Compound, Symmetry, Theory, Result
Mg2(SO4)S, I41/amd, r²SCAN+rVV10, volume per atom 16.1 A^3/atom
Cs2CaLu4Te8, Pmma, r²SCAN+rVV10, rigidity modulus 22 GPa; modulus of elasticity 54 GPa
PbCdSe2, C2/m, PBEsol, calculated band gap 0.00 eV
SrTiSb2, R-3m, r²SCAN+rVV10, B_0 58 GPa